Simulation summary

## rhombohedral InGa6P3As4 (space group No. 160), Fe_Ga center (site 1 of 6), on 1 of 18 sublattice sites
r2SCAN+rVV10 results
theoretical gap between filled and empty levels: 0.186 eV